{"compound": "Ag₄LaZn", "space_group": "F4̄3m", "method": "r²SCAN", "free-carrier plasma frequency [eV]": 4.22, "square root of the mean-square Fermi velocity [×10⁵ m/s]": 5.40, "ρ0λ product [×10⁻¹⁶ Ω m²]": 15.3}
{"compound": "GaLaZn₂", "space_group": "Amm2", "method": "r²SCAN", "free-carrier plasma frequency [eV]": 2.57, "square root of the mean-square Fermi velocity [×10⁵ m/s]": 3.83, "ρ0λ product [×10⁻¹⁶ Ω m²]": 33.1, "ωp,min [eV]": 2.45, "max. plasma freq. [eV]": 2.69, "ρλ along the most favorable axis [×10⁻¹⁶ Ω m²]": 30.3}
{"compound": "HfMnGe", "space_group": "I4/mmm", "method": "r²SCAN", "free-carrier plasma frequency [eV]": 3.28, "square root of the mean-square Fermi velocity [×10⁵ m/s]": 3.34, "ρ0λ product [×10⁻¹⁶ Ω m²]": 16.0, "ωp,min [eV]": 2.42, "max. plasma freq. [eV]": 3.64, "ρλ along the most favorable axis [×10⁻¹⁶ Ω m²]": 13.0}
{"compound": "Y2Ag2Al3", "space_group": "C2/m", "method": "r²SCAN", "free-carrier plasma frequency [eV]": 3.41, "square root of the mean-square Fermi velocity [×10⁵ m/s]": 4.89, "ρ0λ product [×10⁻¹⁶ Ω m²]": 22.0, "ωp,min [eV]": 2.83, "max. plasma freq. [eV]": 3.80, "ρλ along the most favorable axis [×10⁻¹⁶ Ω m²]": 17.4}